Calculated properties

Cu₂S₂Sr (C2/m)
functional: DFT (r2SCAN)
net magnetic moment: 0.00 μB per formula unit

Fe₂GeMnSi (P2/m)
functional: DFT (PBEsol)
remark: another spin order may be lower
net magnetic moment: 4.68 μB per formula unit